We ran r²SCAN+D4 on Ge4Te3I2 (Cm, no. 8) and found that its total magnetic moment per formula unit is 0.00 μB.
When uranium tetraboride (P4/mbm, no. 127) is calculated with vdW-DF2 (remark: in its own antiferromagnetic order), the total magnetic moment per formula unit is 0.00 μB.
When SrAl2SiO3N2 (P2_12_12_1, no. 19) is calculated with DFT-r2SCAN, the total magnetic moment per formula unit is 0.00 μB.
When NiPt2 (P-3m1, no. 164) is calculated with DFT-r2SCAN, the total magnetic moment per formula unit is 0.00 μB.